DFT results

## HCl [Pnma], at 6 GPa
LDA results
hole mass (harmonic mean over directions): 0.861 m_e

## C₁₆H₁₈O₂ [Fdd2, #43]
r2SCAN+rVV10 results
electron density of states mass: 9.0 m_e
effective density of conduction states at 300 K: 6.8e+20 per cm³
distance to the next conduction band: 0.00 eV
hole mass: 8.2 m_e
hole density of states mass: 6.2 m_e
effective density of valence states at 300 K: 3.9e+20 per cm³

## Y6MoO12 [R-3]
PET-MAD-S 1.6 (machine-learned potential) results
remark: without LO-TO splitting
top optical phonon: 738 cm-1

## GaNbF6 [P312]
r2SCAN results
energy above hull: 75 meV/atom
cohesive energy: 4.75 eV/atom
density: 3.25 g/cm³

## Ag3SF6 [Cmc21]
r2SCAN+rVV10 results
elastic constant (C11): 56.5 GPa
elastic constant (C12): 32.9 GPa
elastic constant (C13): 29.4 GPa
elastic constant (C22): 34.1 GPa
elastic constant (C23): 25.2 GPa
elastic constant (C33): 55.8 GPa

## PtGeTe [P2₁3, #198]
r2SCAN results
hole Frohlich coupling: 0.087
hole polaron binding: 2.1 meV
hole polaron mass: 0.21 m_e
mean longitudinal polar phonon: 24 meV

## Ca5As8 [C2/m]
r2SCAN+rVV10 results
mean Bader basin volume (Ca): 14.4 Å³
mean Bader basin volume (As): 31.8 Å³

## cubic Laves phase LuIr₂
r2SCAN results
interband ε2 (3 eV): 14
interband ε2 (5 eV): 7.1

## trigonal magnesium antimonide (101̄1)/cubic cadmium selenide (100)
r2SCAN+rVV10 results
work of separation: 0.71 J/m²
shortest distance across: 2.58 Å
interface dipole: -0.53 eV

## HgCd₂Te₃ [Cmc2₁, #36]
r2SCAN+rVV10 results
elastic constant (C44): 10.9 GPa
elastic constant (C55): 10.8 GPa
elastic constant (C66): 12.1 GPa

## BaCoP [P4/nmm]
r2SCAN+rVV10 results
energy of formation: -0.81 eV/atom

## Ba₄Sr₃Y₅Al₃SiO₁₈N₂ [Pm, #6]
r2SCAN results
density: 5.58 g/cm³
energy above competing phases: 60 meV/atom
cohesive energy: 6.23 eV/atom